PBEsol gives alpha′-CoFe a volume of the conventional unit cell of 22.00 Å³ and a number of formula units Z of 1.

r2SCAN predicts that orthorhombic PSbZn (space group #24) has a volume of the conventional unit cell of 271.7 Å³ and a number of atoms in the cell of 12.

r2SCAN+rVV10 gives orthorhombic CeCsCuS<sub>3</sub> (space group #63) a volume of the conventional unit cell (24 atoms) of 631.9 Å³.

PET-OMAD-S (machine-learned potential) gives rock-salt RbI (space group Fm-3m) a volume of the conventional unit cell of 388.1 Å³ and a number of atoms in the cell of 8.